Computed values

compound & symmetry & case & experiment & method & remark & result \\
\hline
YAu$_2$Zn$_3$ & C2/m & - & - & r2SCAN meta-GGA & - & distance to the convex hull 53 meV per atom; E$_{coh}$ 3.05 eV/atom; density of states at the Fermi energy 0.37 per eV per atom; γ$_{band}$ 5.22 mJ/(mol K²); calculated density 10.35 g/cm3; ΔH$_f$ (incl. SOC) -0.505 eV/atom \\
dibarium germanate (Ba$_2$GeO$_4$) & P2$_1$/c & - & - & r2SCAN meta-GGA & - & vib. entropy (50 K) 23.8 J/(mol K); vib. entropy (100 K) 68.6 J/(mol K); vib. entropy (200 K) 141.4 J/(mol K); vib. entropy (298 K) 194.6 J/(mol K); vib. entropy (600 K) 303.1 J/(mol K); vib. entropy (1000 K) 389.2 J/(mol K) \\
Ti4RhIr & P4/mmm & - & - & r2SCAN meta-GGA & - & distance to the convex hull 0.0 meV per atom; E$_{coh}$ 5.94 eV/atom; density of states at the Fermi energy 0.38 per eV per atom; γ$_{band}$ 5.34 mJ/(mol K²); calculated density 8.85 g/cm3; ΔH$_f$ (incl. SOC) -0.721 eV/atom \\
HfZrV$_2$Se$_8$ & P2/m & at 4 GPa & - & PBEsol+DMFT & - & Sommerfeld coefficient γ 44.48 mJ/(mol K²) \\
AgMg$_2$GaSe$_4$ & I-42m & - & - & r2SCAN+rVV10 & - & vib. entropy (50 K) 48.0 J/(mol K); vib. entropy (100 K) 114.4 J/(mol K); vib. entropy (200 K) 220.0 J/(mol K); vib. entropy (298 K) 292.0 J/(mol K); vib. entropy (600 K) 426.4 J/(mol K); vib. entropy (1000 K) 527.2 J/(mol K) \\
americium disulfide (AmS$_2$) & P2$_1$/c & - & - & r2SCAN meta-GGA & - & distance to the convex hull 2 meV per atom; E$_{coh}$ 4.41 eV/atom; density of states at the Fermi energy 0.89 per eV per atom; γ$_{band}$ 6.27 mJ/(mol K²); calculated density 7.98 g/cm3; ΔH$_f$ (incl. SOC) -1.720 eV/atom \\
Li3Zn2Sn4 & P63/mmc & - & - & r2SCAN meta-GGA & - & distance to the convex hull 0.0 meV per atom; E$_{coh}$ 2.58 eV/atom; density of states at the Fermi energy 0.20 per eV per atom; γ$_{band}$ 4.14 mJ/(mol K²); calculated density 5.34 g/cm3; ΔH$_f$ (incl. SOC) -0.282 eV/atom \\
DyNi4Cd & F-43m & - & - & r2SCAN meta-GGA & - & distance to the convex hull 0.0 meV per atom; density of states at the Fermi energy 0.51 per eV per atom; γ$_{band}$ 7.14 mJ/(mol K²); calculated density 10.07 g/cm3; total magnetic moment μ$_{tot}$ excluding 4f electrons 0.62 μB per formula unit \\
amorphous Ge$_{24}$Te$_{44}$Se$_{32}$ & - & - & - & r2SCAN+rVV10 & a learned potential made the glass & vibrational entropy at room temperature 5.39 k_B per atom; zero-point energy 23.3 meV per atom \\
calcium iron arsenide (CaFe$_2$As$_2$) & I4/mmm & - & Sommerfeld coefficient = 5.4 mJ/(mol K²) (single crystal, relaxation calorimetry) & r2SCAN meta-GGA & - & distance to the convex hull 7 meV per atom; E$_{coh}$ 4.01 eV/atom; density of states at the Fermi energy 0.11 per eV per atom; γ$_{band}$ 1.30 mJ/(mol K²); calculated density 5.39 g/cm3 \\
full-Heusler NbNi$_2$Ga & - & - & Sommerfeld coefficient = 6.48 mJ/(mol K²) (Heusler) & PBEsol+DMFT & - & Sommerfeld coefficient γ 6.084 mJ/(mol K²) \\
LaNiAl & C2/m & - & LaNiAl (phase not stated): Sommerfeld coefficient = 1.899 mJ/(mol K²) (heat capacity) & PBEsol+DMFT & - & Sommerfeld coefficient γ 3.399 mJ/(mol K²) \\
CoIr$_3$ & Imm2 & - & - & r2SCAN meta-GGA & - & distance to the convex hull 2 meV per atom; E$_{coh}$ 6.52 eV/atom; density of states at the Fermi energy 0.71 per eV per atom; γ$_{band}$ 6.72 mJ/(mol K²); calculated density 19.39 g/cm3; ΔH$_f$ (incl. SOC) 0.001 eV/atom \\
Cu3Ag & Cmcm & - & - & r2SCAN meta-GGA & - & distance to the convex hull 96 meV per atom; E$_{coh}$ 3.54 eV/atom; density of states at the Fermi energy 0.30 per eV per atom; γ$_{band}$ 2.80 mJ/(mol K²); calculated density 9.56 g/cm3 \\
Ca2AgAu & Fm-3m & - & - & DFT (PBEsol) & - & lowest zone-center optical phonon frequency (negative if imaginary) 54.21 cm⁻¹; direction-averaged CLTE at room temperature 21.57 ppm/K; Grüneisen parameter at room temperature 1.834; constant-pressure heat capacity at room temperature 102.28 J/(mol K); entropy at 298.15 K 184.52 J/(mol K) \\
HfAgGa$_2$ & P4/mmm & - & - & r2SCAN meta-GGA & - & distance to the convex hull 68 meV per atom; E$_{coh}$ 4.04 eV/atom; density of states at the Fermi energy 0.30 per eV per atom; γ$_{band}$ 2.80 mJ/(mol K²); calculated density 10.3 g/cm3; ΔH$_f$ (incl. SOC) -0.306 eV/atom \\